First-principles data

With PET-OMat-S (machine-learned potential), we obtain for Al₂PAs (P3m1) a unit-cell volume (12 atoms) of 266.1 Å³.
With r²SCAN, we obtain for Fe₃Ni₃Pt₂ (Pmmm) a unit-cell volume (8 atoms) of 99.60 Å³ and a volume per atom of 12.45 Å³.